DFT results

When GdHAt2 (space group P6_3/mmc) is calculated with r²SCAN+rVV10, the unit cell volume is 230.2 Å³, the number of atoms in the cell is 8 and the volume per atom is 28.77 Å³.
When Ni3Pb2S2 (space group R-3m) is calculated with LDA, the unit-cell volume (hexagonal axes) is 349.3 Å³ and the number of formula units Z is 3.
We ran r2SCAN on CaIn2O4 (space group C2/m) and found that its unit cell volume is 199.8 Å³, its number of formula units Z is 2 and its volume per atom is 14.27 Å³.
We ran PBE on YInBN3 (space group I4mm) and found that its cell volume (Z = 2) is 161.6 Å³.
We ran r2SCAN on RbK3Cu4O4 (space group Imm2) and found that its conventional cell volume is 525.4 Å³ and its number of atoms in the cell is 24.
When Hf3Nb3Pd2 (space group Immm) is calculated with SevenNet-l3i5 (machine-learned potential), the unit cell volume (Z = 2) is 301.2 Å³.
When MnFe8 (space group I4/mmm) is calculated with MEAM (force field), the volume of the unit cell is 212.3 Å³ and the number of formula units Z is 2.
When ZrTiGe (space group I4/mmm) is calculated with vdW-DF2, the unit cell volume is 230.8 Å³ and the number of atoms in the cell is 12.
When MgZnW2N4 (space group Imm2) is calculated with r2SCAN, the unit cell volume is 313.6 Å³ and the number of atoms in the cell is 32.
We ran PBEsol on BaSrCu2Zn2 (space group P-3m1) and found that its volume of the conventional unit cell is 143.2 Å³, its number of atoms in the cell is 6 and its volume per atom is 23.87 Å³.
When Se2O (space group C2) is calculated with PET-MAD-S 1.6+D3(BJ) (machine-learned potential), the cell volume (6 atoms) is 121.3 Å³.
When Pb2GeTe3 (space group P3m1) is calculated with r²SCAN+rVV10, the unit cell volume (6 atoms) is 188.5 Å³.
We ran r²SCAN+rVV10 on Sr2Mg2Sb3 (space group C2/m) and found that its cell volume (28 atoms) is 870.5 Å³.
We ran PBE+D3(BJ) on VReS3Se (space group P3m1) and found that its unit cell volume (6 atoms) is 103.8 Å³ and its volume per atom is 17.29 Å³.
When V2ZrTiN4 (space group Pmm2) is calculated with PBEsol, the volume of the conventional unit cell is 76.73 Å³ and the number of atoms in the cell is 8.
We ran r2SCAN on BaSr3Cu2O6 (space group Pmm2) and found that its unit cell volume is 182.0 Å³ and its number of atoms in the cell is 12.